First-principles data

DFT (r2SCAN) gives a (11-20) slab of ZnBe2Se3 (P3m1) a surface ionization potential (IP) of 6.0 eV.
hybrid DFT (HSE06) gives a (10-14) slab of CaZrO3 (R-3c) (O termination above CaZrO, from the bulk band edges) a surface ionization potential (IP) of 7.1 eV.
hybrid DFT (HSE06) predicts that the (110) surface of RbInS2 (C2/c) (ending in 2 S over In, from the bulk band edges) has a surface ionization potential (IP) of 6.1 eV.
hybrid DFT (HSE06) gives a (01-15) slab of Na2Mg(CO3)2 (R-3) (O termination above O and O, from the bulk band edges) a surface ionization potential (IP) of 7.3 eV.
hybrid DFT (HSE06) gives the (011) surface of BaCu2SnSe4 (Ama2) (ending in Se over 2 Cu, from the bulk band edges) a surface ionization potential (IP) of 5.6 eV.
r2SCAN+rVV10 gives the (0001) surface of MgAl2Se4 (R-3m) (ending in Se over Al, from the bulk band edges) a surface ionization potential (IP) of 5.2 eV.
DFT (r2SCAN) gives a (001) slab of ordered Mg0.5Zn0.5SiAs2 (I-4) (half a plane of As termination above ZnSi, from the bulk band edges) a surface ionization potential (IP) of 5.6 eV.
DFT (LDA) gives a (110) slab of Cs2SiH6 (Fm-3m) (8.9 Å film) a surface ionization potential (IP) of 3.8 eV.
DFT (r2SCAN) gives the (010) surface of marcasite-type RuTe2 (Pnnm) (ending in Te over Ru, from the bulk band edges) a surface ionization potential (IP) of 4.7 eV.
DFT (r2SCAN) gives a (100) slab of gamma-Ca2GeO4 (Ca termination above 2 O, from the bulk band edges) a surface ionization potential (IP) of 4.9 eV.
hybrid DFT (HSE06) predicts that the (-113) surface of Ba4ZrN4 (P-1) (ending in BaN over Ba2ZrN2, BaN and BaN, from the bulk band edges) has a surface ionization potential (IP) of 2.2 eV.
HSE03 gives a (010) slab of ordered Hg0.4Zn0.6Se0.8Te0.2 (R3m) (4.2 Å film) a surface ionization potential (IP) of 6.0 eV.